Calculated properties

Crystal	Symmetry	Case	Functional	Remark	Highest phonon wavenumber at q = 0 (without LO–TO splitting) [1/cm]
chalcopyrite silver gallium telluride	-	(110) plane strained biaxially by -3%	HSE06	without LO-TO splitting	216
LaInGa	P3m1	-	PBEsol	without LO-TO splitting	206